crystal	space group	method	result
Fe2CoPd	Cmmm, No. 65	MS0	volume of the unit cell 100.6 Å³; number of atoms in the cell 8
WV2S2Se4	P3m1, No. 156	r2SCAN+D3(BJ)	volume of the unit cell 180.0 Å³; number of atoms in the cell 9; volume per atom 20.00 Å³
YNi2In	R-3m, No. 166	r²SCAN	conventional cell volume (hexagonal axes, 12 atoms) 215.3 Å³; volume per atom 17.94 Å³
cooperite (platinous sulfide)	-	GGA-PBEsol	unit cell volume 73.22 Å³; number of formula units Z 2
LiAlTiSe4	I-4	optB88-vdW	volume of the unit cell 363.4 Å³; number of atoms in the cell 14
Y6ScInN8	C2/m	PET-OMat-S (machine-learned potential)	unit cell volume 451.6 Å³; number of atoms in the cell 32
B3NPAs	Cm, No. 8	MACE-MPA-0 (machine-learned potential)	volume of the conventional unit cell 255.0 Å³; number of atoms in the cell 24; volume per atom 10.63 Å³
Na2YPuO6	R3, No. 146	r2SCAN+U	cell volume (hexagonal axes) 413.1 Å³; number of formula units Z 3